DFT results

Al2MgSe4 in P-42m, ordered P222 structure
functional: WC
remark: doubtful: it includes the strain energy of another functional's geometry
energy per atom referenced to the P-42m atomic arrangement: 0.019 meV/atom